Simulation summary

LaLuV2O8 (I-4m2)
functional: LDA
conventional cell volume (24 atoms): 319.4 Å³

triclinic ZnHg$_{4}$S$_{4}$Se (P1)
functional: Stillinger-Weber (force field)
conventional cell volume (10 atoms): 246.1 Å³
volume per atom: 24.61 Å³

orthorhombic Ir$_{2}$Rh$_{4}$Al$_{3}$Cd$_{3}$ (Pmmm)
functional: PET-OMat-S (machine-learned potential)
conventional cell volume (Z = 1): 183.2 Å³
volume per atom: 15.27 Å³

TaRu3RhAl3 (Amm2)
functional: PBEsol
conventional cell volume (16 atoms): 220.2 Å³
volume per atom: 13.76 Å³

trigonal InGa$_{5}$P$_{5}$Sb (P3m1)
functional: HSE06
conventional cell volume: 271.0 Å³
number of formula units Z: 1

cubic Ti$_{3}$ZnC (Pm$\bar{3}$m)
functional: rSCAN
conventional cell volume: 71.30 Å³
number of formula units Z: 1
volume per atom: 14.26 Å³

rhombohedral Cs$_{2}$HgS$_{2}$O$_{6}$ (R$\bar{3}$m)
functional: revPBE
remark: doubtful: it relaxed to a cell whose proportions differ from the given one's by over 8%
conventional cell volume (hexagonal axes, 33 atoms): 707.6 Å³

orthorhombic selenium (Cmcm)
functional: rev-vdW-DF2
conventional cell volume: 232.4 Å³
number of atoms in the cell: 8

orthorhombic PtPdGe$_{2}$ (Pmc2$_{1}$)
functional: SevenNet-l3i5 (machine-learned potential)
conventional cell volume (8 atoms): 134.6 Å³
volume per atom: 16.83 Å³

rhombohedral BiInS$_{3}$ (R3m)
functional: LDA
conventional cell volume (hexagonal axes): 344.5 Å³
number of atoms in the cell: 15

monoclinic samarium niobate (C2/c)
functional: revPBE+D3
conventional cell volume: 312.2 Å³
number of atoms in the cell: 24

tetragonal Cr$_{2}$Mn$_{3}$H$_{5}$ (P4/m)
functional: r2SCAN
conventional cell volume: 141.4 Å³
number of atoms in the cell: 20

CaTa2N4 (Ama2)
functional: r2SCANh
conventional cell volume: 335.2 Å³
number of formula units Z: 4

tetragonal Mg$_{2}$PtIn$_{8}$ (P4/mmm)
functional: r2SCAN
conventional cell volume (11 atoms): 258.8 Å³

SiC (Imm2)
functional: PBE
conventional cell volume: 213.5 Å³
number of atoms in the cell: 20
volume per atom: 10.68 Å³

monoclinic ZrTaAlC (Cm)
functional: HSE03
conventional cell volume (Z = 6): 373.7 Å³

monoclinic Na$_{2}$CrCl$_{4}$ (P2$_{1}$/c)
functional: r2SCAN
conventional cell volume (Z = 2): 314.7 Å³

trigonal MgP$_{2}$H$_{8}$ (P$\bar{3}$m1)
functional: rev-vdW-DF2
conventional cell volume (Z = 1): 110.9 Å³

NdTaO4 (Pbca)
functional: r2SCAN
conventional cell volume: 709.9 Å³
number of formula units Z: 8
volume per atom: 14.79 Å³

LaYAl2 (P4/mmm)
functional: PBEsol
conventional cell volume: 98.04 Å³
number of atoms in the cell: 4

beta-Sr2SiO4 (P21/c)
functional: r2SCAN
conventional cell volume: 391.2 Å³
number of formula units Z: 4

triclinic AuSn$_{2}$SiAs$_{3}$ (P1)
functional: r2SCAN+rVV10
conventional cell volume: 1622 Å³
number of atoms in the cell: 70

rhombohedral PtN$_{2}$O$_{2}$ (R$\bar{3}$m)
functional: r2SCAN+D3(BJ)
conventional cell volume (hexagonal axes, 15 atoms): 201.7 Å³

tetragonal Nb$_{2}$VPd (P4/mmm)
functional: r2SCAN
conventional cell volume (4 atoms): 64.36 Å³

trigonal Ge$_{6}$SiC (P3m1)
functional: HSE06
conventional cell volume (8 atoms): 158.0 Å³

monoclinic Rb$_{2}$I$_{2}$BrCl (Cm)
functional: HISS
conventional cell volume: 534.9 Å³
number of formula units Z: 2

cubic YMgAu$_{2}$ (Fm$\bar{3}$m)
functional: PBE
conventional cell volume: 335.0 Å³
number of formula units Z: 4
volume per atom: 20.94 Å³

MoMnCl5 (C2/c)
functional: PBEsol
conventional cell volume (Z = 4): 718.0 Å³

dwornikite (NiSO$_{4}$·H$_{2}$O)
functional: RPBE
conventional cell volume (Z = 4): 378.4 Å³

monoclinic SrB$_{2}$S$_{4}$ (P2$_{1}$/c)
functional: r2SCAN
conventional cell volume (Z = 4): 532.0 Å³

Nb2MoS5Se (Cm)
functional: SCAN+rVV10
conventional cell volume: 349.3 Å³
number of formula units Z: 2
volume per atom: 19.41 Å³

cubic CaSiSe$_{3}$ (Pm$\bar{3}$m)
functional: WC
conventional cell volume (5 atoms): 115.0 Å³